DFT results

Formula, Space group, Theory, Result
AuFRb₂, "I4/mcm, #140", r2SCAN+rVV10, unit-cell volume (16 atoms) 468.6 Å³
trigonal selenium, "P3₂21, #154", DFT-PBEsol, unit-cell volume 72.12 Å³; number of atoms in the cell 3